| formula | symmetry | theory | result |
|---|---|---|---|
| magnesium iron chloride (Mg<sub>3</sub>FeCl<sub>8</sub>) | C2/m, monoclinic | r2SCAN+U+rVV10 | hole effective mass at 3° from the a axis 19 mₑ; effective mass of holes in the b direction 48 mₑ |
| RbYPuBr6 | P-31c, no. 163 | r2SCAN+rVV10 | in-plane (ab) hole effective mass 38 mₑ |
| rubidium praseodymium bismuth sulfide (Rb<sub>4</sub>Pr<sub>3</sub>BiS<sub>8</sub>) | R-3m, rhombohedral | r2SCAN+rVV10 | in-plane (ab) hole effective mass 1.2 mₑ; hole eff. mass (c direction) 12 mₑ |
| cesium cadmium nickel fluoride (Cs<sub>5</sub>CdNi<sub>4</sub>F<sub>15</sub>) | P6<sub>3</sub>/mmc, hexagonal | r2SCAN+U | in-plane (ab) hole effective mass 39 mₑ |
| RbLi3Te2 | C2/m | r2SCAN+rVV10 | hole effective mass m<sub>h</sub>* at 5° from [001] 0.45 mₑ; effective mass of holes in the b direction 3.1 mₑ; valence-band hole effective mass at an angle of 5° to the reciprocal axis a* 7.6 mₑ |
| monoclinic SiP<sub>2</sub>O<sub>7</sub> | P2<sub>1</sub>/c, monoclinic | DFT-r2SCAN | hole mass along the a-axis 3.1 mₑ; effective mass of holes in the b direction 45 mₑ |
| NaBaBS<sub>3</sub> | C2/m, monoclinic | DFT-r2SCAN | effective mass of holes in the b direction 0.60 mₑ; hole mass along the a-axis 1.2 mₑ; effective mass of holes along c* 50 mₑ |
| La<sub>2</sub>OSeF<sub>2</sub> | R-3m, rhombohedral | DFT-r2SCAN | in-plane (ab) hole effective mass 1.1 mₑ |
| cesium titanium fluoride (Cs<sub>2</sub>TiF<sub>7</sub>) | C2/c, monoclinic | DFT-r2SCAN | effective mass of holes in the b direction 5.3 mₑ |
| NiV<sub>2</sub>O<sub>6</sub>·4H<sub>2</sub>O | C2/c, monoclinic | r2SCAN+U | valence-band hole effective mass at an angle of 6° to the reciprocal axis a* 40 mₑ |
| K<sub>3</sub>La(AsO<sub>4</sub>)<sub>2</sub> | P2<sub>1</sub>, monoclinic | DFT-r2SCAN | effective hole mass m<sub>h</sub> along the reciprocal axis a* 11 mₑ; effective mass of holes in the b direction 12 mₑ; hole eff. mass (c direction) 20 mₑ |
| C<sub>11</sub>H<sub>7</sub>ClFN<sub>3</sub>O | Cc, monoclinic | r2SCAN+rVV10 | hole eff. mass (c direction) 3.2 mₑ; effective mass of holes in the b direction 3.5 mₑ |